C8H13CuN5O7 in P-1 was studied in r2SCAN+rVV10, where its fully spin-polarised energy range at the top of the valence band equals 0.07 eV and its energy of the other spin channel's band edge above the conduction band minimum equals 1.56 eV.
The 119Sn Mössbauer spectrum of La2SnSb in Cmcm was studied in r2SCAN+rVV10, where its chemical isomer shift of tin relative to SnO2 or CaSnO3 equals 2.00 mm/s, its quadrupolar splitting for Sn equals 1.57 mm/s, its main component V_zz of the EFG tensor at Sn equals -19.0 ×10²¹ V/m² and its asymmetry parameter of the electric field gradient at Sn equals 0.04.
Within DFT (r2SCAN), Fe3Zn13 in Amm2 is found to have a heat of formation of 0.01 eV/atom.
PtSi2 in Fm-3m was studied in DFT (r2SCAN), where its K_0 equals 169 GPa.
Within DFT (PBEsol), D03 triiron silicide is found to have a unit-cell edge length a of 5.529 Å, a theoretical density of 7.689 g/cm3, an average nearest-neighbor distance ⟨d_NN⟩ of 2.394 Å, a shortest bond length from Si to its first coordination sphere of 2.394 Å and a longest Si–neighbour distance in the first coordination sphere of 2.394 Å. Measurements on Fe3Si (Fm-3m) find a = 5.644 Å (D0_3) and a density of 7.191 g/cm³ (single crystal, 293 K).
HfMn2 in R-3m was studied in DFT (r2SCAN), where its magnetization equals 0.53 T and its electron spin polarisation at ε_F equals 34 %.
Tb2CrN4 in P2_1/m was studied in DFT (r2SCAN), where its conduction-band density-of-states effective mass equals 2.3 m_0, its electron effective density of states (Nc) at room temperature equals 8.7e+19 per cm³, its CB1–CB2 separation equals 0.40 eV, its effective mass of a hole (m*_h) equals 1.6 m_0, its density of states effective mass of holes equals 2.9 m_0 and its effective DOS N_v (T = 300 K) equals 1.2e+20 per cm³.
Within r2SCAN+rVV10, CsDyCdSe3 in Cmcm is found to have a mean phonon frequency ⟨ω⟩ for Cs atoms of 55 cm-1, a mean phonon frequency ⟨ω⟩ for Dy atoms of 95 cm-1, a mean phonon frequency ⟨ω⟩ for Cd atoms of 110 cm-1 and a mean phonon frequency ⟨ω⟩ for Se atoms of 135 cm-1.
Within DFT (r2SCAN), Ti2Cr3Si4 in P2_1/c is found to have a heat of formation of -0.50 eV/atom.
Ti6NS2 in C2/m was studied in DFT (r2SCAN), where its stiffness matrix element C44 equals 117 GPa, its stiffness matrix element C55 equals 107 GPa, its stiffness matrix element C66 equals 117 GPa, its stiffness matrix element C15 equals 0.7 GPa, its stiffness matrix element C25 equals 9.8 GPa and its stiffness matrix element C35 equals -15.4 GPa.
Within DFT (r2SCAN), Hf2Co2Zn in Immm is found to have a modulus of rigidity (G) of 59.1 GPa, a Young's modulus (Y) of 157 GPa, a Poisson's ratio of 0.33, a theoretical density of 11.6 g/cm3, a bulk modulus (K) of 155 GPa and a universal anisotropy of 0.43.
WMoSe4 in P-3m1 was studied in r2SCAN+rVV10, where its main component V_zz of the EFG tensor at W equals -17.5 ×10²¹ V/m², its asymmetry parameter of the electric field gradient at W equals 0.00, its main component V_zz of the EFG tensor at Mo equals -7.11 ×10²¹ V/m², its asymmetry parameter of the electric field gradient at Mo equals 0.00, its absolute value of the nuclear quadrupole coupling constant of molybdenum equals 3.78 MHz and its highest NQR transition frequency for Mo equals 1.13 MHz.
Within DFT (r2SCAN), Fe2P3O10Cl in C2 is found to have a modulus of rigidity (G) of 22 GPa and a Young's modulus (Y) of 48 GPa.
AgCo2F6 in P-1 was studied in r2SCAN+U shifted to the HSE06 gap, where its refractive index in the long-wavelength limit equals 2.67, its electronic dielectric constant equals 7.13, its index of refraction at 589 nm equals 1.54, its optical anisotropy Δn in the long-wavelength limit equals 1.758, its birefringence Δn at 589 nm equals 1.633 and its direct optical absorption onset E_onset at 1 μm⁻¹ equals 0.84 eV.
Within DFT (r2SCAN), Zn3WN4 in P-43m (temperature: 300) is found to have a r2SCAN BTE lattice thermal conductivity along c at room temperature of 42.04 W m-1 K-1.
Within hybrid DFT (HSE06), LuInSe2 in R3m (+1% (0001) biaxial strain, out-of-plane dimension fixed) (remark: without LO-TO splitting) is found to have a top zone-centre optical mode of 163 cm-1.
Within DFT (r2SCAN), Hf3TaRh2 in P4/mmm is found to have a N(E_F) including spin-orbit coupling of 0.58 per eV per atom and a SOC-corrected cohesive energy of 6.63 eV/atom.
AgAl3As2Se2 in P-4m2 (at T = 300 K) was studied in DFT (r2SCAN), where its grain-interior phonon thermal conductivity parallel to a at 100 nm grain size equals 2.8 W m-1 K-1, its lattice thermal conductivity κ_L of an individual 100 nm crystallite along the b axis equals 2.8 W m-1 K-1 and its intragrain lattice thermal conductivity along c for a grain size of 100 nm equals 0.53 W m-1 K-1.
Rb5Li8Mg6H8F17 in Amm2 was studied in hybrid DFT (HSE06), where its calculated bandgap energy equals 6.84 eV.
Within r2SCAN+D4, Ba3LiZn2Cd3Ga6 in C2 (remark: doubtful: it includes the strain energy of another functional's geometry) is found to have a ΔE_mix vs. Imm2 BaZnCdGa2 and Imm2 BaLiCdGa2 of 0.175 meV atom⁻¹.
Within r2SCAN+U, LiMnV(PO4)3 in P-1 is found to have a total magnetic moment per atom of 0.00 μB/atom.
Y2Ni6Ge3 in P-62m was studied in DFT (r2SCAN), where its average net Bader charge per Y atom equals 1.72 e, its average net Bader charge per Ni atom equals -0.30 e and its average net Bader charge per Ge atom equals -0.54 e.
Within DFT (r2SCAN), barium metatantalate in Pbam is found to have a conduction-band density-of-states effective mass of 2.5 m_0, an electron effective density of states (Nc) at room temperature of 9.7e+19 per cm³, a CB1–CB2 separation of 0.09 eV, an effective mass of a hole (m*_h) of 2.2 m_0, a density of states effective mass of holes of 2.8 m_0 and an effective DOS N_v (T = 300 K) of 1.2e+20 per cm³.
Within HSEsol, rock-salt barium monosulfide is found to have a calculated minimum vertical gap between the valence and conduction bands of 3.08 eV. Measurements on BaS (Fm-3m) find a smallest direct gap of 3.94 eV (NaCl type, single crystal, 2 K, direct gap at X point).